We ran strained cells' levels (r2SCAN, without spin-orbit coupling) on BeMgSb4Si2 (I-4, #82) and found that its hole deformation potential is 1.9 eV.